According to r2SCAN with HSE06 band edges, a bismuth vacancy defect in ullmannite-type BiIrSe has a zero phonon line (electron capture at charge +1) of 0.59 eV, a relaxation energy (electron capture at charge +1) of 0.06 eV, an emission peak if radiative (electron capture at charge +1) of 0.53 eV and an emission width at 300 K (electron capture at charge +1) of 0.13 eV.
According to r2SCAN with HSE06 band edges, an oxygen vacancy defect in monoclinic La₅O₂NS₄ in C2/m, no. 12 (site 4i at 0.5 0 0.09) (remark: further charges may be stable) has a zero phonon line (hole capture at charge +1) of 1.33 eV, a relaxation energy (hole capture at charge +1) of 0.58 eV, a mean phonon energy (hole capture at charge +1) of 34 meV, a lower bound on the Huang Rhys factor (hole capture at charge +1) of 17.2, a classical barrier to nonradiative capture (hole capture at charge +1) of 0.24 eV and an emission peak if radiative (hole capture at charge +1) of 0.75 eV.
According to DD-RSH-CAM, a substitutional niobium impurity at the gallium site in rhombohedral IGZO in R3m, no. 160 (remark: further charges may be stable) has a zero phonon line (hole capture at charge +1) of 3.80 eV, a relaxation energy (hole capture at charge +1) of 1.05 eV, a mean phonon energy (hole capture at charge +1) of 82 meV, a lower bound on the Huang Rhys factor (hole capture at charge +1) of 12.7, a classical barrier to nonradiative capture (hole capture at charge +1) of 1.80 eV and an emission peak if radiative (hole capture at charge +1) of 2.75 eV.
According to r2SCAN with HSE06 band edges, N on Al's site in Al7BN8 in Cm (site 4b at 0.26 0.25 0.51) (remark: further charges may be stable) has a zero phonon line (electron capture at charge +1) of 2.56 eV, a relaxation energy (electron capture at charge +1) of 1.08 eV, a mean phonon energy (electron capture at charge +1) of 74 meV, a lower bound on the Huang Rhys factor (electron capture at charge +1) of 14.6, a classical barrier to nonradiative capture (electron capture at charge +1) of 0.51 eV and an emission peak if radiative (electron capture at charge +1) of 1.48 eV.
At the r2SCAN+rVV10 with HSE06 band edges level, a cadmium vacancy defect in hexagonal cadmium(II) selenide in P6₃mc, no. 186 (site 2b at 1/3 2/3 0.25) (remark: further charges may be stable) shows a zero phonon line (electron capture at charge -1) of 0.57 eV, a relaxation energy (electron capture at charge -1) of 0.40 eV, a mean phonon energy (electron capture at charge -1) of 13 meV, a lower bound on the Huang Rhys factor (electron capture at charge -1) of 31.0 and a classical barrier to nonradiative capture (electron capture at charge -1) of 0.02 eV.
According to r2SCAN with HSE06 band edges, a native fluorine interstitial in orthorhombic barium hexafluorohafnate in Cmme, no. 67 has a zero phonon line (electron capture at charge 0) of 7.09 eV, a relaxation energy (electron capture at charge 0) of 2.59 eV, a mean phonon energy (electron capture at charge 0) of 53 meV, a lower bound on the Huang Rhys factor (electron capture at charge 0) of 48.7, a classical barrier to nonradiative capture (electron capture at charge 0) of 1.96 eV and an emission peak if radiative (electron capture at charge 0) of 4.50 eV.
At the r2SCAN with HSE06 band edges level, interstitial N in CdGeN2 in I-42d (remark: further charges may be stable) shows a zero phonon line (hole capture at charge +1) of 1.02 eV, a relaxation energy (hole capture at charge +1) of 0.57 eV, a mean phonon energy (hole capture at charge +1) of 110 meV and a lower bound on the Huang Rhys factor (hole capture at charge +1) of 5.2.
At the r2SCAN with HSE06 band edges level, a substitutional vanadium impurity at the copper site in rhombohedral CuGePS in R3m, no. 160 (remark: further charges may be stable) shows a zero phonon line (electron capture at charge +2) of 0.39 eV, a relaxation energy (electron capture at charge +2) of 0.08 eV, an emission peak if radiative (electron capture at charge +2) of 0.31 eV and an emission width at 300 K (electron capture at charge +2) of 0.15 eV.
At the r2SCAN with HSE06 band edges level, a substitutional lithium impurity at the magnesium site in rhombohedral magnesium orthotellurate in R3, no. 146 (site 3a at 0 0 0.49) (remark: further charges may be stable) shows a zero phonon line (electron capture at charge 0) of 3.23 eV, a relaxation energy (electron capture at charge 0) of 1.28 eV, a mean phonon energy (electron capture at charge 0) of 63 meV, a lower bound on the Huang Rhys factor (electron capture at charge 0) of 20.3, a classical barrier to nonradiative capture (electron capture at charge 0) of 0.74 eV and an emission peak if radiative (electron capture at charge 0) of 1.95 eV.
According to r2SCAN with HSE06 band edges, a native silver interstitial in rhombohedral silver tantalate in R-3c, no. 167 has a zero phonon line (electron capture at charge +2) of 1.79 eV, a relaxation energy (electron capture at charge +2) of 0.97 eV, a mean phonon energy (electron capture at charge +2) of 57 meV, a lower bound on the Huang Rhys factor (electron capture at charge +2) of 16.9 and a classical barrier to nonradiative capture (electron capture at charge +2) of 0.17 eV.
At the r2SCAN with HSE06 band edges level, a substitutional fluorine impurity at the oxygen site in monoclinic strontium gallate in P2₁/c, no. 14 (site 4e at 0.19 0.72 0.42) shows a zero phonon line (hole capture at charge 0) of 3.75 eV, a relaxation energy (hole capture at charge 0) of 2.08 eV, a mean phonon energy (hole capture at charge 0) of 39 meV, a lower bound on the Huang Rhys factor (hole capture at charge 0) of 53.6, a classical barrier to nonradiative capture (hole capture at charge 0) of 0.34 eV and an emission peak if radiative (hole capture at charge 0) of 1.67 eV.
According to r2SCAN with HSE06 band edges, interstitial H in SrGaAlS4 in P4/nbm has a zero phonon line (hole capture at charge -1) of 2.14 eV, a relaxation energy (hole capture at charge -1) of 1.13 eV, a mean phonon energy (hole capture at charge -1) of 16 meV, a lower bound on the Huang Rhys factor (hole capture at charge -1) of 70.5, a classical barrier to nonradiative capture (hole capture at charge -1) of 0.23 eV and an emission peak if radiative (hole capture at charge -1) of 1.01 eV.
According to r2SCAN+rVV10 with HSE06 band edges, a native gallium interstitial in orthorhombic InGaS₃ in Cmc2₁, no. 36 (remark: further charges may be stable) has a zero phonon line (electron capture at charge +2) of 1.50 eV, a relaxation energy (electron capture at charge +2) of 0.34 eV, a mean phonon energy (electron capture at charge +2) of 29 meV, a lower bound on the Huang Rhys factor (electron capture at charge +2) of 11.6, a classical barrier to nonradiative capture (electron capture at charge +2) of 1.00 eV and an emission peak if radiative (electron capture at charge +2) of 1.16 eV.
At the r2SCAN with HSE06 band edges level, N on S's site in Ag2CdZn3Ga2S8 in P1 (site 1a at 0.85 0.82 0.74) shows a zero phonon line (electron capture at charge 0) of 1.93 eV, a relaxation energy (electron capture at charge 0) of 0.17 eV, an emission peak if radiative (electron capture at charge 0) of 1.76 eV and an emission width at 300 K (electron capture at charge 0) of 0.22 eV.
According to r2SCAN+rVV10 with HSE06 band edges, Zn vacancy in CdZn3Se4 in Amm2 (site 2a at 0 0 0.5) (remark: further charges may be stable) has a zero phonon line (electron capture at charge -1) of 1.27 eV, a relaxation energy (electron capture at charge -1) of 0.39 eV, a mean phonon energy (electron capture at charge -1) of 17 meV, a lower bound on the Huang Rhys factor (electron capture at charge -1) of 23.0, a classical barrier to nonradiative capture (electron capture at charge -1) of 0.51 eV and an emission peak if radiative (electron capture at charge -1) of 0.89 eV.
According to r2SCAN+rVV10 with HSE06 band edges, a substitutional chlorine impurity at the oxygen site in orthorhombic Bi₃B₅O₁₂ in Pnma, no. 62 (site 4c at 0.34 0.25 0.15) has a zero phonon line (hole capture at charge 0) of 3.51 eV, a relaxation energy (hole capture at charge 0) of 1.36 eV, a mean phonon energy (hole capture at charge 0) of 52 meV, a classical barrier to nonradiative capture (hole capture at charge 0) of 0.85 eV, an emission peak if radiative (hole capture at charge 0) of 2.15 eV and an emission width at 300 K (hole capture at charge 0) of 0.72 eV.